Computed values

When rhombohedral manganous sulfite in #148 is calculated with r²SCAN+U, the Mn RMS displacement per axis at 298 K is 0.096 angstrom, the S RMS displacement per axis at 298 K is 0.087 angstrom and the O RMS displacement per axis at 298 K is 0.107 angstrom.
When orthorhombic LaNi2Al5 in #71 is calculated with r2SCAN, the La RMS displacement per axis at 298 K is 0.081 angstrom, the Ni RMS displacement per axis at 298 K is 0.072 angstrom and the Al RMS displacement per axis at 298 K is 0.081 angstrom.
We ran r2SCAN on SrY2S4 in Pnma and found that its Sr RMS displacement per axis at 298 K is 0.101 angstrom, its Y RMS displacement per axis at 298 K is 0.086 angstrom and its S RMS displacement per axis at 298 K is 0.092 angstrom.
We ran r2SCAN on tetragonal La2MoO6 in #142 and found that its La RMS displacement per axis at 298 K is 0.070 angstrom, its Mo RMS displacement per axis at 298 K is 0.088 angstrom and its O RMS displacement per axis at 298 K is 0.101 angstrom.